First-principles data

With r2SCAN+rVV10, we obtain for BeNiF6 (P1) a D<sub>calc</sub> of 3.72 g/cm³ and a cohesive energy of 4.09 eV per atom.
With DFT-PBE, we obtain for B2 ScAg (Pm-3m) a D<sub>calc</sub> of 6.25 g/cm³, a cohesive energy of 3.61 eV per atom and a D(E<sub>F</sub>) of 0.77 per eV per atom.
With DFT-PBEsol, we obtain for Nowotny–Juza lithium zinc nitride a lowest optical phonon frequency at Γ (imaginary shown as negative) of 340.6 cm^-1, a mean κ<sub>lat</sub> (T = 300 K) of 15.20 W m⁻¹ K⁻¹ and an isotropic average of the lattice thermal conductivity tensor at room temperature in the absence of isotopic disorder of 18.03 W m⁻¹ K⁻¹.
With DFT-PBEsol, we obtain for AlBAs<sub>2</sub> (P-4m2) a V/N of 18 Å^3/atom.